DFT results

## intermetallic Fe4Co5 (space group I4/mmm)
DFT-PBEsol results
lowest zone-centre optic mode frequency (negative when imaginary): 157.9 cm⁻¹